Simulation summary

| Compound | Space group | Functional | Result |
|---|---|---|---|
| hexagonal Sc₃RuAl₃Sn₂ | P6̄2m, No. 189 | SevenNet-l3i5 (machine-learned potential) | unit cell volume (9 atoms) 175.2 Å³; volume per atom 19.47 Å³ |
| Sr2RhSi | R3m | r2SCAN+rVV10 | unit cell volume (hexagonal axes) 374.0 Å³; number of formula units Z 3; volume per atom 31.17 Å³ |
| Cu2Al9 | P21/c | DFT (r2SCAN) | unit cell volume 340.0 Å³; number of formula units Z 2 |
| orthorhombic Nb₅N₇ | Immm, No. 71 | DFT (r2SCAN) | unit cell volume 285.1 Å³; number of atoms in the cell 24 |
| MgSnGeO5 | Amm2 | rigid-ion Morse (force field) | unit cell volume (Z = 4) 378.0 Å³ |
| InAlP2 | P-4m2 | PET-MAD-S 1.6 (machine-learned potential) | unit cell volume 183.9 Å³; number of atoms in the cell 8 |
| triclinic RbSb₂Br₇ | P1̄, No. 2 | r2SCAN+rVV10 | unit cell volume 685.4 Å³; number of formula units Z 2 |
| trigonal GaAlP₂ | P3m1, No. 156 | GFN1-xTB (tight binding) | unit cell volume (12 atoms) 263.6 Å³ |
| tetragonal CaGaN | P4/nmm, No. 129 | PET-OMAD-S (machine-learned potential) | unit cell volume (Z = 2) 93.11 Å³ |
| rhombohedral InSbSTe₂ | R3m, No. 160 | PET-OMat-S+D3(BJ) (machine-learned potential) | unit cell volume (hexagonal axes) 425.5 Å³; number of atoms in the cell 15; volume per atom 28.37 Å³ |
| triclinic C₁₂H₁₄Cl₂N₂O₈ | P1̄, No. 2 | r2SCAN+D3(BJ) | unit cell volume (Z = 1) 375.2 Å³ |
| MoIr2 | Immm | DFT (r2SCAN) | unit cell volume 87.48 Å³; number of atoms in the cell 6 |
| CuCNTe | P63mc | vdW-DF2 | unit cell volume 208.3 Å³; number of formula units Z 2 |
| monoclinic Rb₂Na₂Cu₂SbP | Pm, No. 6 | DFT-PBEsol | unit cell volume (8 atoms) 208.2 Å³ |
| orthorhombic Pt₃Ge₂ | Cmcm, No. 63 | PET-OMat-S (machine-learned potential) | unit cell volume 331.7 Å³; number of formula units Z 4 |
| CaAl2S4 | I4/m | DFT-PBEsol | unit cell volume 319.0 Å³; number of formula units Z 2 |